{"compound": "NaTlAg2Cl6", "space_group": "R3", "method": "HSE06", "computed E_g^dir [eV]": 2.06, "computed fundamental gap including spin–orbit effects [eV]": 2.04, "computed lowest direct bandgap including spin-orbit interaction [eV]": 2.04}
{"compound": "C₁₁H₁₄N₂O₂", "space_group": "C2/c", "method": "r2SCAN+rVV10", "shear modulus of elasticity [GPa]": 8.6, "Young's modulus E [GPa]": 21.8, "Poisson's ratio ν": 0.27, "mass density [g/cm³]": 1.39, "bulk modulus B [GPa]": 15.5, "universal anisotropy index A^U": 0.42}
{"compound": "CaS (100) (Fm3̄m)/Sr₃Ti₂O₇ (001) (I4/mmm) interface, lattice match 2", "method": "r2SCAN+rVV10 with HSE06 band edges", "valence band offset of the film with respect to the substrate [eV]": 0.238, "conduction band offset of the film with respect to the substrate [eV]": 0.181}
{"compound": "Sn₃GeS₂Se₆", "space_group": "P3m1", "system": "(0001) in-plane biaxial strain of +0.8%", "method": "r2SCAN+D3(BJ)", "E_strained − E_unstrained [meV per atom]": 1.376, "mean in-plane stress (negative in compression) [GPa]": 1.110}
{"compound": "ordered Ba₁.₅Ca₀.₅Ge", "space_group": "Ibam", "method": "r2SCAN+SOC", "remark": "The undoped crystal's own electrons and holes change the coefficient by 10 μV/K or more up to 10¹⁸ per cm³ at 300 K, up to 10¹⁹ at 600 K and up to 10²⁰ at 900 K, and the second set's often at heavier doping and lower temperature too. Those values, of which some even have their sign reversed, hang on the gap, and on giving electrons and holes the same relaxation time. r2SCAN usually makes a gap too narrow. HSE06 gives these bands a gap of 0.33 eV", "intrinsic Seebeck coefficient along the a axis at 300 K [μV/K]": -157, "intrinsic Seebeck coefficient along the a axis at 600 K [μV/K]": -58, "intrinsic Seebeck coefficient along the a axis at 900 K [μV/K]": -28, "Seebeck tensor component S_bb at 600 K without doping [μV/K]": 48}
{"compound": "ordered Mg₀.₅Cd₀.₅Ag₃", "space_group": "Fm3̄m", "system": "(110) facet", "method": "r2SCAN", "workfunction [eV]": 4.12}
{"compound": "Ga₄GeO₈ (001) (C2/m)/TeO₂ (100) (P4₁2₁2) junction", "method": "r2SCAN+rVV10", "separation work [J m-2]": 0.29, "shortest distance across the interface [Å]": 2.56, "interface dipole (ID) [eV]": 0.00}
{"compound": "ordered InTe₀.₅S₂.₅", "space_group": "P1", "system": "electrons", "method": "r2SCAN+SOC", "Seebeck coefficient S at T = 300 K and doping concentration 1e+18 cm⁻³ [μV/K]": -576, "Seebeck coefficient S at T = 300 K and doping concentration 1e+19 cm⁻³ [μV/K]": -380, "Seebeck coefficient S at T = 300 K and doping concentration 1e+20 cm⁻³ [μV/K]": -200, "Seebeck coefficient S at T = 300 K and doping concentration 1e+21 cm⁻³ [μV/K]": -50}